Calculated properties

Q: What does HSE give for orthorhombic LiCuPa2S5 (space group Cmc21)?
A: The theoretical band gap is 0.65 eV.

Q: What does HSE give for In3VNi2Se6 (space group P-62m)?
A: The theoretical band gap is 0.00 eV.